Task: estimate the DFT-r2SCAN result for tetragonal Zn5Ga [P4/mmm].
Answer: avg. Bader vol. (Zn) 14.4 Å3 and avg. Bader vol. (Ga) 16.9 Å3